Task: estimate the r²SCAN result for an a-Mg0.7Ti0.3O0.95N0.24 gate dielectric on gallium nitride (remark: a learned potential made the glass).
Answer: density of the insulating layer 3.171 g/cm^3 and optical dielectric constant of the insulator 3.933

Q: What does r²SCAN give for amorphous Y0.5Zr0.5O1.07N0.46 on 4H-SiC (remark: a learned potential made the glass)?
A: The density of the insulating layer is 5.12 g/cm^3 and the optical dielectric constant of the insulator is 4.96.